DFT results

Be4FeGe (F-43m, no. 216) by SCAN → cell volume (Z = 4) 211.6 Å³